Computed values

the amorphous SiO₂/largely crystalline HfO₂ stack with an Ba–Tl oxide layer, 50% Ba and 50% Tl was studied in r2SCAN (remark: a learned potential made the glass), where its shift in threshold voltage equals -1.198 V, its increase in stack thickness equals 2.856 Å and its per-cation energy referenced to the corresponding crystalline oxide equals -1.027 eV.
Within r2SCAN, the amorphous SiO₂/HfO₂ interface modified by an oxide layer of 75 at.% Sn and 25 at.% Ta on a cation basis (remark: a learned potential made the glass) is found to have a shift in threshold voltage of -0.065 V, an increase in stack thickness of 2.90 Å and a per-cation energy referenced to the corresponding crystalline oxide of 0.654 eV.
the amorphous SiO₂/HfO₂ interface modified by an oxide layer of 75 at.% Ti and 25 at.% Li on a cation basis was studied in r2SCAN (remark: a learned potential made the glass), where its shift in threshold voltage equals -0.454 V, its increase in stack thickness equals 2.07 Å and its per-cation energy referenced to the corresponding crystalline oxide equals -0.044 eV.
the amorphous SiO₂/largely crystalline HfO₂ stack with an Y–Tl oxide layer, 75% Y and 25% Tl was studied in r2SCAN (remark: a learned potential made the glass), where its shift in threshold voltage equals -0.614 V, its increase in stack thickness equals 2.607 Å and its per-cation energy referenced to the corresponding crystalline oxide equals -0.244 eV.